First-principles data

BaY2O4 (Fd-3m) / PET-OMat-S (machine-learned potential) / unit cell volume (Z = 8): 1007 Å³ / volume per atom: 17.97 Å³
CoFePt2Ni4 (Pmmm, orthorhombic) / TPSS / unit cell volume: 96.35 Å³ / number of formula units Z: 1
Ca15Zn4GeO20 (P1, triclinic) / r2SCANh / volume of the unit cell: 525.2 Å³ / number of atoms in the cell: 40 / volume per atom: 13.13 Å³
CsFeNbSe4 (I-4, tetragonal) / DFT-r2SCAN / unit cell volume (Z = 2): 453.6 Å³ / volume per atom: 32.40 Å³
In3GaPSb3 (R3m) / DFT-PBEsol / unit cell volume (hexagonal axes): 736.9 Å³ / number of formula units Z: 3 / volume per atom: 30.70 Å³
Rb2CaBrCl3 (Immm, orthorhombic) / r2SCAN+rVV10 / cell volume (14 atoms): 484.0 Å³
fergusonite LuNbO4 (C2/c) / DFT-HSE06 / unit cell volume (24 atoms): 285.1 Å³
GaSb (gallium antimonide) / DFT-PBE / unit cell volume (Z = 4): 240.6 Å³
Mg2ZnF6 (P42/mnm) / DFT-r2SCAN / volume of the conventional unit cell (18 atoms): 199.4 Å³
TlAlPAs (R3m) / PET-OMAD-S (machine-learned potential) / volume of the conventional unit cell (hexagonal axes, 12 atoms): 299.0 Å³ / volume per atom: 24.92 Å³
Zn3HfS5 (Pm, monoclinic) / r2SCAN+rVV10 / unit cell volume: 1479 Å³ / number of formula units Z: 8
La2IrPd (P21/m, monoclinic) / DFT-r2SCAN / unit cell volume: 198.0 Å³ / number of atoms in the cell: 8
ordered WGe0.5Si1.5 (P4/mmm, tetragonal) / DFT-r2SCAN / cell volume (12 atoms): 165.9 Å³ / volume per atom: 13.82 Å³
Ba2NiGe (R3m) / HSE12 / unit cell volume (hexagonal axes, 12 atoms): 446.7 Å³
Ni10SnGe (C2/m) / DFT-r2SCAN / cell volume: 274.0 Å³ / number of atoms in the cell: 24
CrMoC2 (P4/mmm, tetragonal) / DFT-PBEsol / unit cell volume: 37.77 Å³ / number of formula units Z: 1
Ta2O5 (I4/mmm) / DFT-PBE / volume of the unit cell: 263.4 Å³ / number of atoms in the cell: 14
GaBP2 (R3m, rhombohedral) / PET-MAD-S 1.6 (machine-learned potential) / volume of the conventional unit cell (hexagonal axes, 24 atoms): 377.4 Å³
CsCl-type PdLi (Pm-3m) / DFT (LDA) / unit cell volume (2 atoms): 24.47 Å³
La4PdO7 (C2/m, monoclinic) / DFT-r2SCAN / unit cell volume (24 atoms): 371.3 Å³
Ti4PtSi3 (Pm, monoclinic) / MACE-MPA-0 (machine-learned potential) / unit-cell volume: 123.5 Å³ / number of formula units Z: 1
BaZnGe (Cmcm, orthorhombic) / DFT-r2SCAN / volume of the conventional unit cell (12 atoms): 331.5 Å³
Rb2In2As3 (C2/m) / r2SCAN+rVV10 / conventional cell volume (28 atoms): 867.2 Å³
Mg3Bi2 (magnesium bismuthide) (Pn-3m, cubic) / DFT-PBEsol / unit cell volume: 308.8 Å³ / number of formula units Z: 2